{"formula": "MnFeGe", "sg": "P-62m", "xc": "r²SCAN", "net moment [μB per atom]": 1.74}
{"formula": "2H-WSe2", "case": "N interstitial (N_i)", "xc": "DD-RSH-CAM", "transition level above valence band (+1/0) [eV]": 0.17, "transition level below conduction band (+1/0) [eV]": 1.34, "transition level above valence band (0/-1) [eV]": 0.78, "transition level below conduction band (0/-1) [eV]": 0.74}
{"formula": "C30H18CuN2O8Re2S10", "sg": "P-1", "xc": "r2SCAN+rVV10", "mean Bader basin volume (S) [Å³]": 24.4}
{"formula": "BaAg3Ga", "sg": "I4mm", "xc": "PBEsol", "lowest optical phonon at the zone centre (negative if imaginary) [cm⁻¹]": 18.83}
{"formula": "Sc3RhIn3Sn2", "sg": "P-62m", "xc": "r²SCAN", "field gradient Vzz (In) [×10²¹ V/m²]": -14.0, "field gradient's asymmetry (In)": 0.15, "quadrupole coupling size (In) [MHz]": 261, "highest NQR line (In) [MHz]": 43.5, "field gradient Vzz (Sn) [×10²¹ V/m²]": -11.3, "field gradient's asymmetry (Sn)": 0.00}
{"formula": "NiPt3Cu2", "sg": "P4/mmm", "xc": "r²SCAN", "shear modulus [GPa]": 75.4, "Young's modulus [GPa]": 203, "Poisson ratio": 0.35, "density [g/cm³]": 16, "hydrostatic bulk modulus [GPa]": 218, "universal anisotropy index": 0.81}
{"formula": "Sr3BiP", "sg": "P21/c", "xc": "r2SCAN+rVV10", "theoretical band gap [eV]": 0.81}
{"formula": "La11Y5O24(110) slab", "sg": "C2", "case": "terminated by LaO2 over Y2O, from the bulk band edges", "xc": "HSE06", "surface electron affinity [eV]": 0.69}
{"formula": "tetragonal CdZnTe2 (001) [zincblende (100)]/chalcopyrite AgInTe2 (001) interface, lattice match 4", "xc": "r2SCAN+rVV10 with dielectric-dependent hybrid r2SCAN band edges", "remark": "not checked against measurements", "valence offset (film less substrate) [eV]": -0.33, "conduction offset (film less substrate) [eV]": 0.56}
{"formula": "hexagonal BeO (0001)A covered by trigonal Ta2C (0001)", "xc": "r2SCAN+rVV10", "remark": "this method failed a lab check: work of separation", "work of separation [J/m²]": 2.88}
{"formula": "Y2IrAl4Ge2", "sg": "I4/mmm", "xc": "PBEsol + SOC", "resistivity at 300 K [μΩ cm]": 25.0}
{"formula": "Ti6NbMn2", "sg": "C2/m", "xc": "r²SCAN", "interband ε2 (3 eV)": 21, "interband ε2 (5 eV)": 9.7}
{"formula": "W2Te3", "sg": "R-3", "xc": "r2SCAN+rVV10", "net moment [μB per atom]": 0.00}
{"formula": "Na2BiInSe4(010) slab", "sg": "P2/c", "xc": "r²SCAN", "remark": "perhaps lowered by a distortion", "surface energy [J/m²]": 0.23}
{"formula": "ScTa2Ru", "sg": "Immm", "xc": "r²SCAN", "states at the Fermi level per eV per atom of its element (Sc 3d)": 0.40, "states at the Fermi level per eV per atom of its element (Ta 5d)": 0.82, "states at the Fermi level per eV per atom of its element (Ru 4d)": 0.32}
{"formula": "CaCuV2O7", "sg": "P2/c", "xc": "HSE06", "theoretical band gap [eV]": 3.62}
{"formula": "LaAu3F12", "sg": "R-3c", "xc": "r²SCAN", "mean electron mass [electron masses]": 8.80}
{"formula": "Sr7Zr(BO3)6", "sg": "R-3", "case": "Li on Sr's site, site 18f at 0.04 0.46 0.32", "xc": "r2SCAN with HSE06 band edges", "remark": "further charges may be stable", "zero phonon line (electron capture at charge 0) [eV]": 4.10, "relaxation energy (electron capture at charge 0) [eV]": 1.39, "mean phonon energy (electron capture at charge 0) [meV]": 82, "lower bound on the Huang Rhys factor (electron capture at charge 0)": 16.8, "classical barrier to nonradiative capture (electron capture at charge 0) [eV]": 1.33, "emission peak if radiative (electron capture at charge 0) [eV]": 2.71}
{"formula": "amorphous Si27Sb8As7Se58", "xc": "r2SCAN with HSE06's shift", "remark": "a learned potential made the glass", "refractive index at 1550 nm": 2.407}
{"formula": "MgZn2S2Se", "sg": "P3m1", "xc": "PBEsol", "static permittivity": 8.7}
{"formula": "Ni(001) on PbF2(110) (fluorite structure)", "xc": "r2SCAN+rVV10 with HSE06 band edges", "electron barrier [eV]": 2.39}
{"formula": "Ba2CuAl", "sg": "R3m", "xc": "PBEsol", "lowest optical phonon at the zone centre (negative if imaginary) [cm⁻¹]": 53.92, "resistivity from phonons at 300 K (in the basal plane) [μΩ cm]": 60.51, "resistivity from phonons at 300 K (along c) [μΩ cm]": 93.65, "electron-phonon coupling constant λ": 0.273, "electrons' mean free path at 300 K [nm]": 7.055}
{"formula": "Mn3HgS2Se2", "sg": "R3m", "xc": "PBEsol", "remark": "not the ground state", "energy of formation [eV per atom]": -0.22}
{"formula": "Sr6CaSn(BO3)6", "sg": "R-3", "xc": "r²SCAN", "vibrational free energy (50 K) [meV/atom]": 87, "vibrational free energy (100 K) [meV/atom]": 86, "vibrational free energy (200 K) [meV/atom]": 76, "vibrational free energy (298 K) [meV/atom]": 60, "vibrational free energy (600 K) [meV/atom]": -22, "vibrational free energy (1000 K) [meV/atom]": -183}
{"formula": "YTa2Ni9", "sg": "R-3m", "case": "neutral Ta vacancy (V_Ta), 36 atoms per supercell", "xc": "vdW-DF2", "density of states within about 0.4 eV of the Fermi level [states/eV per atom]": 1.056}
{"formula": "Cr2VO5", "sg": "I41/amd", "xc": "r2SCAN+U", "mean phonon frequency (Cr) [cm-1]": 300, "mean phonon frequency (V) [cm-1]": 377, "mean phonon frequency (O) [cm-1]": 456}
{"formula": "NbV5Mo2", "sg": "I4/mmm", "xc": "r²SCAN", "resistivity times mean free path along worst axis [×10⁻¹⁶ Ω m²]": 5.89, "spin polarisation of current [%]": 4}
{"formula": "monoclinic LaVO4 (001) covered by tetragonal HfSiS (001)", "xc": "r2SCAN+rVV10", "shortest distance across [Å]": 2.27, "interface dipole [eV]": 0.593}
{"formula": "PdCo2Pt5Ni2", "sg": "P2/m", "case": "ε_[100] = +2%, uniaxial", "xc": "HSE06", "volume [Å³ per atom]": 14.3}
{"formula": "tripod kagome Gd3Mg2Sb3O14", "xc": "r²SCAN", "electrons per atom (filled shells, Gd 5d)": 1.1, "band centre from the valence band top (filled shells, Gd 5d) [eV]": -2.37, "electrons per atom (filled shells, Gd 4f)": 7.1, "band centre from the valence band top (filled shells, Gd 4f) [eV]": -2.28, "electrons per atom (filled shells, Sb 5s)": 0.7, "band centre from the valence band top (filled shells, Sb 5s) [eV]": -7.97}
{"formula": "CsLa2CuSe3S", "sg": "Cmcm", "xc": "r2SCAN+rVV10", "mean Bader basin volume (Cs) [Å³]": 35.8, "mean Bader basin volume (La) [Å³]": 22.0, "mean Bader basin volume (Cu) [Å³]": 15.1, "mean Bader basin volume (Se) [Å³]": 36.3, "mean Bader basin volume (S) [Å³]": 29.3}
{"formula": "amorphous 41.7Ta2O5-25Bi2O3-33.3TiO2 (mol%)", "xc": "r2SCAN+rVV10", "remark": "a learned potential made the glass", "electronic dielectric constant": 4.79, "static dielectric constant": 25.6}